rock-salt zirconium nitride by r2SCAN+SOC → volume of the conventional unit cell (8 atoms) 96.44 Å³, volume per atom 12.06 Å³
La₂NiLiGe₄ in Amm2 by SevenNet-0 (machine-learned potential) → volume of the conventional unit cell 323.3 Å³, number of formula units Z 2, volume per atom 20.20 Å³
AsS₃ in C2 by r2SCAN+rVV10 → unit-cell volume 834.6 Å³, number of atoms in the cell 32
Ni₂PdCuN in P4/mmm by r²SCAN → cell volume V (5 atoms) 54.40 Å³, volume per atom 10.88 Å³
Ba2TiNbO6 in P4/mmm by PBEsol → volume of the conventional unit cell 131.1 Å³, number of formula units Z 1, volume per atom 13.11 Å³
layered perovskite distrontium ruthenate by r²SCAN → unit cell volume 192.1 Å³, number of atoms in the cell 14
Rb₂K₃AgO₂Te in Pmm2 by PBEsol → conventional cell volume 277.5 Å³, number of atoms in the cell 9
Ni₂Ga₂Al in P-3m1 by PBEsol → cell volume V 67.19 Å³, number of formula units Z 1, volume per atom 13.44 Å³